Simulation summary

formula	symmetry	system	theory	remark	(S²σ/τ)_max at T = 300 K [×10¹⁰ W/(m K² s)]	(S²σ/τ)_max at T = 600 K [×10¹⁰ W/(m K² s)]	(S²σ/τ)_max at T = 900 K [×10¹⁰ W/(m K² s)]
rhombohedral KTmS<sub>2</sub>	No. 166	electrons as charge carriers	r²SCAN + spin-orbit coupling	-	13	35	63
orthorhombic copper indium sulfide	No. 33	electrons as charge carriers	HSE06 + spin-orbit coupling	-	1.5	4.2	7.4
orthorhombic CsAuTe	No. 51	electrons as charge carriers	r²SCAN + spin-orbit coupling	-	3.5	9.2	16
AgPtAsS2	Cmc21	electrons	r²SCAN + spin-orbit coupling	The undoped crystal's own electrons and holes change the coefficient by 10 μV/K or more up to 10¹⁸ per cm³ at 300 K, up to 10¹⁹ at 600 K and up to 10²⁰ at 900 K, and the second set's often at heavier doping and lower temperature too. Those values hang on the gap, and on giving electrons and holes the same relaxation time. r2SCAN usually makes a gap too narrow. HSE06 gives these bands a gap of 0.69 eV	13	38	61